Calculated properties

crystal & space group & case & functional & remark & maximum S²σ/τ at 300 K [×10¹⁰ W/(m K² s)] & maximum S²σ/τ at 600 K [×10¹⁰ W/(m K² s)] & maximum S²σ/τ at 900 K [×10¹⁰ W/(m K² s)] \\
\hline
Cr$_2$PtO$_8$ & C2/m, #12 & electrons as charge carriers & r2SCAN + spin-orbit coupling & The undoped crystal's own electrons and holes change the coefficient by 10 μV/K or more up to 10¹⁹ per cm³ at 900 K, and the second set's often at heavier doping and lower temperature too. Those values hang on the gap, and on giving electrons and holes the same relaxation time. r2SCAN usually makes a gap too narrow. HSE06 gives these bands a gap of 2.12 eV & 12 & 28 & 36 \\
Mg$_2$SrSb$_2$ & P$\bar{3}$m1, #164 & hole transport & HSE06 + spin-orbit coupling & - & 4.8 & 13 & 24 \\